{"formula": "Ti6Sn2Sb", "sg": "P-62m, #189", "xc": "r²SCAN", "energy above hull [meV/atom]": 66, "cohesive energy [eV/atom]": 4.50, "states at Fermi level [per eV per atom]": 0.47, "unenhanced Sommerfeld coefficient [mJ/(mol K²)]": 9.99, "density [g/cm³]": 6.28, "formation energy with spin-orbit coupling [eV/atom]": -0.373}
{"formula": "LaIr3Pd2", "sg": "P6/mmm", "xc": "r²SCAN", "energy above hull [meV/atom]": 56, "cohesive energy [eV/atom]": 6.02, "states at Fermi level [per eV per atom]": 0.77, "unenhanced Sommerfeld coefficient [mJ/(mol K²)]": 10.92, "density [g/cm³]": 14.4, "formation energy with spin-orbit coupling [eV/atom]": -0.451}